Compound & Space group & System & Method & QP energy gap Eg from HSE06-based G0W0 [eV] & Minimum spin-conserving direct band gap (HSE06+G0W0) [eV] & Spin splitting of the conduction band edge (HSE06+G0W0) [eV] & VBM spin splitting (G0W0, HSE06 starting point) [eV] \\
\hline
rhombohedral RbCrF₆ & R3̄, rhombohedral & start: HSE06 & G0W0@HSE06 & 4.08 & 4.08 & 0.00 & 0.00 \\